Calculated properties

With PBEsol, we obtain for 6H-silicon carbide (-1.5% [0001] uniaxial strain) a lowest optical phonon at the zone centre (negative if imaginary) of 140.1 cm⁻¹, a mean lattice thermal conductivity at 300 K of 384.6 W/(m K), a lattice thermal conductivity across the c axis at 300 K of 433.8 W/(m K), a lattice thermal conductivity along the c axis at 300 K of 286.2 W/(m K) and a mean lattice thermal conductivity at 300 K with a single isotope of each element of 435.4 W/(m K). Experiment gives SiC (6H, P63mc) a thermal conductivity of 4.9 W/(cm K) (293 K, doping 1e17 cm-3). Experiment gives unstrained SiC (6H, P63mc) a thermal conductivity of 490 W/(m K) (single crystal, in the basal plane, 300 K, high purity) and a thermal conductivity of 273 W/(m K) (single crystal, along c, 300 K, semi-insulating).

Calculations on NaCl-type strontium selenide (+2.4% [001] uniaxial strain) with PBEsol yield a lowest optical phonon at the zone centre (negative if imaginary) of 111.7 cm⁻¹, a mean electronic relative permittivity of 5.358, a long-wavelength refractive index (mean over directions) of 2.315 and a birefringence (extraordinary less ordinary index) of -0.012. Measurements on unstrained SrSe (Fm-3m) find a refractive index of 2.22 (at 589 nm). Measurements on unstrained SrSe (rock-salt, Fm-3m) find an electronic permittivity of 4.8.

With MACE-MPA-0 (machine-learned potential), we obtain for NbMo3N4 in P-6m2 a lowest optical phonon at the zone centre (negative if imaginary) of 96.00 cm⁻¹.

Calculations on marcasite ruthenium diphosphide (+3% [100] uniaxial strain, lateral dimensions fixed) with r2SCAN yield a lowest optical phonon at the zone centre (negative if imaginary) of 185.2 cm⁻¹.